Simulation summary

Na5Co7F24 [P-1] / r2SCAN+U / largest atom-resolved magnetic moment: 3.12 μB / saturation magnetic polarisation Js: 0.15 T / E(lowest non-FM order) − E(FM): -86 meV per magnetic atom
CeMg8Ni [No. 83] / r²SCAN / largest atom-resolved magnetic moment: 1.26 μB / saturation magnetic polarisation Js: 0.09 T / abs((N_↑ − N_↓)/(N_↑ + N_↓)) at EF: 23 % / E(lowest non-FM order) − E(FM): 5 meV per magnetic atom
SrFeScO4 [No. 160] / r2SCAN+U / largest atom-resolved magnetic moment: 3.68 μB / saturation magnetic polarisation Js: 0.00 T / E(lowest non-FM order) − E(FM): -84 meV per magnetic atom
Fr5Cu4O7(O2) [P1] / r²SCAN (remark: the magnetic order is undecided) / largest atom-resolved magnetic moment: 0.28 μB / saturation magnetic polarisation Js: 0.03 T / abs((N_↑ − N_↓)/(N_↑ + N_↓)) at EF: 95 % / E(lowest non-FM order) − E(FM): 0.0 meV per magnetic atom